First-principles data

r2SCAN0 run on tolbachite (CuCl2) (C2/m) finished: volume of the unit cell = 137.1 Å³, number of atoms in the cell = 6
DFT-PBEsol run on CdMn3Ge2 (P6/mmm) finished: volume of the unit cell = 94.49 Å³, number of formula units Z = 1, volume per atom = 15.75 Å³
DFT-PBEsol run on Ti2TaMo2 (R-3m) finished: volume of the unit cell (hexagonal axes) = 239.5 Å³, number of formula units Z = 3
HSE06+D3(BJ) run on β-SeO2 (Pmc21) finished: volume of the unit cell (12 atoms) = 168.7 Å³
r2SCAN+rVV10 run on AgLaSrSe3 (P21/m) finished: volume of the unit cell = 330.6 Å³, number of formula units Z = 2
DFT (r2SCAN) run on LiSiBS4 (I-4) finished: volume of the unit cell = 250.3 Å³, number of formula units Z = 2
DFT-PBEsol run on In4SbAs3 (Amm2) finished: volume of the unit cell = 476.9 Å³, number of formula units Z = 2
PET-MAD-S 1.6+D3(BJ) (machine-learned potential) run on AgI (F-43m) finished: volume of the unit cell (8 atoms) = 277.5 Å³
hybrid DFT (HSE06) run on TiGe (P4/mmm) finished: volume of the unit cell (2 atoms) = 31.03 Å³, volume per atom = 15.51 Å³
r2SCAN+rVV10 run on PdCs3H3 (P4/mmm) finished: volume of the unit cell (7 atoms) = 192.8 Å³
r2SCAN+D3(BJ)-ATM run on CuSc3 (Pnma) finished: volume of the unit cell = 328.7 Å³, number of atoms in the cell = 16
LAK run on Cu3MgB (Pm-3m) finished: volume of the unit cell (5 atoms) = 64.95 Å³, volume per atom = 12.99 Å³
DFT (r2SCAN) run on RuNiAs (P21/m) finished: volume of the unit cell (18 atoms) = 232.2 Å³, volume per atom = 12.90 Å³
PET-OMat-S (machine-learned potential) run on Al3ZnNi4 (P4/mmm) finished: volume of the unit cell = 96.12 Å³, number of formula units Z = 1
hybrid DFT (HSE06) run on Fe2LaC2 (I4/mmm) finished: volume of the unit cell = 121.7 Å³, number of atoms in the cell = 10
r2SCAN, at 300 K with vibrations run on thenardite-type Cd2SiO4 finished: volume of the unit cell = 709.0 Å³, number of atoms in the cell = 56